Calculated properties

| formula | symmetry | functional | result |
|---|---|---|---|
| NaBr·2H2O | P21/c | r²SCAN+rVV10 | Bader volume averaged over Na sites 8.6 Å^3; Bader volume averaged over O sites 19.9 Å^3; Bader volume averaged over H sites 2.5 Å^3; Bader volume averaged over Br sites 41.3 Å^3 |
| Ta2Rh5Pt | Pbam | r2SCAN meta-GGA | Bader volume averaged over Ta sites 12.1 Å^3; Bader volume averaged over Rh sites 15.1 Å^3; Bader volume averaged over Pt sites 17.3 Å^3 |
| Ba2YSn2F11 | P32 | r2SCAN meta-GGA | Bader volume averaged over Ba sites 24.4 Å^3; Bader volume averaged over Y sites 12.2 Å^3; Bader volume averaged over Sn sites 21.8 Å^3; Bader volume averaged over F sites 15.3 Å^3 |
| CaPd3Sn | Cmcm | r2SCAN meta-GGA | Bader volume averaged over Ca sites 14.2 Å^3; Bader volume averaged over Pd sites 21.2 Å^3; Bader volume averaged over Sn sites 19.6 Å^3 |
| MgGa2S4 (magnesium thiogallate) | C2/c | r2SCAN meta-GGA | Bader volume averaged over Mg sites 5.8 Å^3; Bader volume averaged over Ga sites 12.5 Å^3; Bader volume averaged over S sites 29.1 Å^3 |
| LuBi(BO3)2 | R-3 | r2SCAN meta-GGA | Bader volume averaged over Lu sites 11.9 Å^3; Bader volume averaged over Bi sites 17.6 Å^3; Bader volume averaged over B sites 1.6 Å^3; Bader volume averaged over O sites 14.8 Å^3 |
| La8Co4Au | C2/m | r2SCAN meta-GGA | Bader volume averaged over La sites 31.8 Å^3; Bader volume averaged over Co sites 23.2 Å^3; Bader volume averaged over Au sites 33.2 Å^3 |
| YNbRh2Sb2 | Pmn2_1 | r2SCAN meta-GGA | Bader volume averaged over Y sites 15.2 Å^3; Bader volume averaged over Nb sites 15.6 Å^3; Bader volume averaged over Rh sites 21.6 Å^3; Bader volume averaged over Sb sites 26.6 Å^3 |
| Na3Ni3IO8 | R-3m | r²SCAN+U | Bader volume averaged over Na sites 8.0 Å^3; Bader volume averaged over Ni sites 9.6 Å^3; Bader volume averaged over I sites 8.4 Å^3; Bader volume averaged over O sites 13.9 Å^3 |
| PI3 | P63 | r²SCAN+rVV10 | Bader volume averaged over P sites 20.6 Å^3; Bader volume averaged over I sites 45.7 Å^3 |
| Ca2NiTeO6 | P2_1/c | r²SCAN+U | Bader volume averaged over Ca sites 11.3 Å^3; Bader volume averaged over Ni sites 8.8 Å^3; Bader volume averaged over Te sites 8.3 Å^3; Bader volume averaged over O sites 12.7 Å^3 |
| zinc-blende beryllium oxide | - | r2SCAN meta-GGA | Bader volume averaged over Be sites 1.4 Å^3; Bader volume averaged over O sites 12.3 Å^3 |
| Pd5HgP | P4/mmm | r2SCAN meta-GGA | Bader volume averaged over Pd sites 15.9 Å^3; Bader volume averaged over Hg sites 17.7 Å^3; Bader volume averaged over P sites 12.2 Å^3 |
| WIr | P4/mmm | r2SCAN meta-GGA | Bader volume averaged over W sites 13.1 Å^3; Bader volume averaged over Ir sites 16.7 Å^3 |
| CuAs | P6_3/mmc | r2SCAN meta-GGA | Bader volume averaged over Cu sites 11.8 Å^3; Bader volume averaged over As sites 19.8 Å^3 |
| C6H5N3O2 | P2_12_12_1 | r²SCAN+rVV10 | Bader volume averaged over C sites 10.5 Å^3; Bader volume averaged over H sites 5.6 Å^3; Bader volume averaged over O sites 16.9 Å^3; Bader volume averaged over N sites 8.9 Å^3 |
| Rb3U2PuTe6 | C2/m | r²SCAN+rVV10 | Bader volume averaged over Rb sites 29.9 Å^3; Bader volume averaged over U sites 24.6 Å^3; Bader volume averaged over Pu sites 24.1 Å^3; Bader volume averaged over Te sites 50.3 Å^3 |
| Pa2OF8 | C2/m | r2SCAN meta-GGA | Bader volume averaged over Pa sites 14.8 Å^3; Bader volume averaged over O sites 15.4 Å^3; Bader volume averaged over F sites 14.8 Å^3 |
| Ca2Pd9Bi | P4/mmm | r2SCAN meta-GGA | Bader volume averaged over Ca sites 11.4 Å^3; Bader volume averaged over Pd sites 18.3 Å^3; Bader volume averaged over Bi sites 18.1 Å^3 |
| SrP5 | Pnma | r2SCAN meta-GGA | Bader volume averaged over Sr sites 19.3 Å^3; Bader volume averaged over P sites 22.1 Å^3 |
| C9H12N8 | P-1 | r²SCAN+rVV10 | Bader volume averaged over C sites 7.6 Å^3; Bader volume averaged over H sites 4.7 Å^3; Bader volume averaged over N sites 16.7 Å^3 |
| Na3Cr4F12 | R-3 | r²SCAN+U | Bader volume averaged over Na sites 8.5 Å^3; Bader volume averaged over Cr sites 9.6 Å^3; Bader volume averaged over F sites 14.7 Å^3 |
| CaZnIn5 | P4/mmm | r2SCAN meta-GGA | Bader volume averaged over Ca sites 14.5 Å^3; Bader volume averaged over Zn sites 18.1 Å^3; Bader volume averaged over In sites 28.4 Å^3 |
| ZrTaC | P3m1 | r2SCAN meta-GGA | Bader volume averaged over Zr sites 14.5 Å^3; Bader volume averaged over Ta sites 18.9 Å^3; Bader volume averaged over C sites 12.6 Å^3 |
| YScPdZn | F-43m | r2SCAN meta-GGA | Bader volume averaged over Y sites 15.5 Å^3; Bader volume averaged over Sc sites 12.4 Å^3; Bader volume averaged over Pd sites 29.0 Å^3; Bader volume averaged over Zn sites 23.6 Å^3 |
| CrAl3 | Pm-3m | r2SCAN meta-GGA | Bader volume averaged over Cr sites 15.2 Å^3; Bader volume averaged over Al sites 14.6 Å^3 |
| B19 Ti2NiCu | Pmm2 | r2SCAN meta-GGA | Bader volume averaged over Ti sites 10.7 Å^3; Bader volume averaged over Ni sites 17.0 Å^3; Bader volume averaged over Cu sites 16.4 Å^3 |
| Ba2SrMoO6 | Fm-3m | r2SCAN meta-GGA | Bader volume averaged over Ba sites 24.5 Å^3; Bader volume averaged over Sr sites 14.8 Å^3; Bader volume averaged over Mo sites 8.2 Å^3; Bader volume averaged over O sites 14.5 Å^3 |
| TlSO2Br | Pmmn | r²SCAN+rVV10 | Bader volume averaged over Tl sites 29.8 Å^3; Bader volume averaged over S sites 12.5 Å^3; Bader volume averaged over Br sites 33.0 Å^3; Bader volume averaged over O sites 18.2 Å^3 |
| ZrTiB4 | Immm | r2SCAN meta-GGA | Bader volume averaged over Zr sites 11.2 Å^3; Bader volume averaged over Ti sites 9.0 Å^3; Bader volume averaged over B sites 9.1 Å^3 |
| LaTi2Co2 | I4/mmm | r2SCAN meta-GGA | Bader volume averaged over La sites 22.0 Å^3; Bader volume averaged over Ti sites 12.0 Å^3; Bader volume averaged over Co sites 21.0 Å^3 |
| SrCaAl4O8 | Imm2 | r2SCAN meta-GGA | Bader volume averaged over Sr sites 18.3 Å^3; Bader volume averaged over Ca sites 11.9 Å^3; Bader volume averaged over Al sites 3.5 Å^3; Bader volume averaged over O sites 16.7 Å^3 |